- magnesium phosphide (No. 164): DFT (PBEsol) ε(0) 21.0
- corundum-type In2O3 (R-3c): r2SCAN meta-GGA ε(0) 12.1